With HSE06+D3, we obtain for Ca3At4I2 (P-1) a highest phonon frequency at q = 0 for the cell used in the calculation of 197.8 1/cm and an alloy formation enthalpy from the P-3m1 parent compounds CaAt2 and CaI2 of 0.863 meV per atom.
With PET-MAD-S 1.6 (machine-learned potential), we obtain for ZrTa5Pd2Zn4 (I4/mmm) a highest phonon frequency at q = 0 for the cell used in the calculation of 227.0 1/cm.
With PET-OMAD-S (machine-learned potential), we obtain for HfTiTa2Ge2 (P4mm) a highest phonon frequency at q = 0 for the cell used in the calculation of 255.2 1/cm and an alloy formation enthalpy from the P4/nmm parent compounds HfTaGe and TiTaGe of 8.597 meV per atom.
With MACE-MPA-0+D3(BJ) (machine-learned potential), we obtain for MgZnGeO4 (Cmc2_1) a highest phonon frequency at q = 0 for the cell used in the calculation of 664.2 1/cm.
With MACE-MPA-0 (machine-learned potential), we obtain for K2PdBr4 (I4/mmm) a highest phonon frequency at q = 0 for the cell used in the calculation of 251.2 1/cm.
With HSE, we obtain for AgBi2PO6 (P2/m) a highest phonon frequency at q = 0 for the cell used in the calculation of 611.6 1/cm.
Calculations on InGaSeS (Pm) with r²SCAN yield a highest phonon frequency at q = 0 for the cell used in the calculation of 400.8 1/cm and an alloy formation enthalpy from the P21/m parent compounds InGaS2 and InGaSe2 of 6.235 meV per atom.
Calculations on Al6AsN5 (P31m) with r²SCAN yield a highest phonon frequency at q = 0 for the cell used in the calculation of 725.3 1/cm and an alloy formation enthalpy from the P63mc parent compounds AlN and AlAs of 178.9 meV per atom.
With PET-OMat-S (machine-learned potential), we obtain for BaMgZn2Ge2 (C2/m) a highest phonon frequency at q = 0 for the cell used in the calculation of 222.5 1/cm.
With r²SCAN, we obtain for Ca2SnS3 (C2/c) (on the lattice of Sr2SnS3) a highest phonon frequency at q = 0 for the cell used in the calculation of 226.3 1/cm.
With GGA-PBEsol, we obtain for CsAlF4 (P4/mmm) a highest phonon frequency at q = 0 for the cell used in the calculation of 673.4 1/cm.
Calculations on Al4GaNPAs3 (Cm) with r²SCAN yield a highest phonon frequency at q = 0 for the cell used in the calculation of 692.4 1/cm and an alloy formation enthalpy from the Cm parent compounds Ga5NPAs3 and Al5NPAs3 of 23.67 meV per atom.
Calculations on TiAs2O6ClF (P3) with HSE06+D3 yield a highest phonon frequency at q = 0 for the cell used in the calculation of 990.2 1/cm.
With MACE-MPA-0 (machine-learned potential), we obtain for LiVSeS2 (Cm) (remark: doubtful: it relaxed to a cell whose proportions differ from the given one's by over 8%) a highest phonon frequency at q = 0 for the cell used in the calculation of 467.9 1/cm.
With optB88-vdW, we obtain for WSe2 (R-3m) a highest phonon frequency at q = 0 for the cell used in the calculation of 259.2 1/cm.
Calculations on Zr3Pd5AuAl3 (Imm2) with PET-OMAD-S (machine-learned potential) yield a highest phonon frequency at q = 0 for the cell used in the calculation of 255.2 1/cm.